Calculated properties

DFT (r2SCAN) run on B4HoW (Pbam, no. 55) finished: cell volume V = 251.8 Å³, number of formula units Z = 4
GFN1-xTB (tight binding) run on PbSe2 (Pbcn) finished: unit cell volume (12 atoms) = 327.9 Å³
r2SCAN+rVV10 run on Ge2SeS (P21/m) finished: cell volume = 176.8 Å³, number of formula units Z = 2
PET-OMat-S (machine-learned potential) run on AlLa2O6Y (P4/mmm, no. 123) finished: cell volume V (Z = 1) = 136.2 Å³, volume per atom = 13.62 Å³
DFT (r2SCAN) run on BMgPt3 (P-62m, no. 189) finished: cell volume = 213.0 Å³, number of atoms in the cell = 15
DFT (r2SCAN) run on Li2MgNpSe4 (P2/m, no. 10) finished: cell volume V = 177.4 Å³, number of atoms in the cell = 8, volume per atom = 22.17 Å³
r2SCAN+rVV10 run on Bi2Te3 (C2/m) finished: cell volume = 693.0 Å³, number of formula units Z = 4
r2SCAN+U run on BeMnO2 (P41212, no. 92) finished: cell volume = 156.6 Å³, number of atoms in the cell = 16
DFT (PBEsol) run on Bi6CaIn3Sr2 (C2/m, no. 12) finished: unit cell volume = 706.6 Å³, number of formula units Z = 2
PET-OMat-S (machine-learned potential) run on C15 LaPt2 finished: volume of the unit cell (Z = 8) = 485.7 Å³
r2SCAN+rVV10 run on Cl3Pm2 (C2/m, no. 12) finished: unit cell volume = 555.0 Å³, number of atoms in the cell = 20
DFT (PBEsol) run on Ba2ZrSnO6 (P4/mmm) finished: unit-cell volume (Z = 1) = 143.3 Å³, volume per atom = 14.33 Å³
hybrid DFT (HSE06) run on CuInSn (F-43m, no. 216) finished: unit-cell volume (Z = 4) = 259.3 Å³
DFT (PBE) run on Zn2STe (P-4m2) finished: cell volume = 98.48 Å³, number of atoms in the cell = 4
DFT (r2SCAN) run on Ni12Si3Zn (P4/mmm, no. 123) finished: volume of the conventional unit cell (Z = 1) = 169.0 Å³
PET-OMat-S (machine-learned potential) run on CoRuSi4 (R-3m, no. 166) finished: cell volume (hexagonal axes, Z = 3) = 252.9 Å³
EAM (force field) run on Ag3Cu4 (Fmmm, no. 69) finished: unit cell volume (28 atoms) = 406.1 Å³
DFT (PBEsol) run on KLaTi2O6 (Pmm2) finished: unit cell volume (Z = 1) = 118.2 Å³
DFT (r2SCAN) run on AgAu2V (P4/mmm, no. 123) finished: unit-cell volume = 66.96 Å³, number of formula units Z = 1
r2SCAN+rVV10 run on CsCaThCl7 (Cmcm) finished: unit cell volume (Z = 8) = 2330 Å³, volume per atom = 29.13 Å³
DFT (r2SCAN) run on AlCu2GaSe4 (Aem2, no. 39) finished: unit cell volume (32 atoms) = 698.6 Å³
DFT-LDA run on cadmium telluride (P-3m1, no. 164) finished: volume of the conventional unit cell (4 atoms) = 120.1 Å³, volume per atom = 30.02 Å³
DFT (r2SCAN) run on BiFeNbO6Sr (R3, no. 146) finished: unit cell volume (hexagonal axes, 30 atoms) = 395.5 Å³, volume per atom = 13.18 Å³
DFT (r2SCAN) run on CdMgSb4Si2 (I-4, no. 82) finished: cell volume = 484.2 Å³, number of formula units Z = 2
DFT (r2SCAN) run on AgCaF4 (I4/mcm, no. 140) finished: volume of the conventional unit cell (Z = 4) = 328.1 Å³
hybrid DFT (HSE06) run on MgMn3Se3Te (P3m1, no. 156) (remark: not the ground state) finished: unit cell volume = 223.5 Å³, number of atoms in the cell = 8
DFT (r2SCAN) run on Ba2O6TeZr (R-3, no. 148) finished: unit-cell volume (hexagonal axes) = 462.6 Å³, number of atoms in the cell = 30
DFT (r2SCAN) run on Rh2AuGe4 (R-3m) finished: volume of the conventional unit cell (hexagonal axes, 21 atoms) = 362.7 Å³
PET-OMAD-S (machine-learned potential) run on CsSbSr (P4/nmm, no. 129) finished: cell volume V = 276.7 Å³, number of atoms in the cell = 6
DFT (r2SCAN) run on B3Mo2 (P63/mmc, no. 194) finished: cell volume = 102.5 Å³, number of formula units Z = 2, volume per atom = 10.25 Å³
DFT-LDA run on InSc (P4/mmm, no. 123) finished: unit cell volume (Z = 1) = 41.46 Å³
DFT (PBE) run on BNi15Sc5 (P4/mmm, no. 123) finished: volume of the conventional unit cell (Z = 1) = 261.9 Å³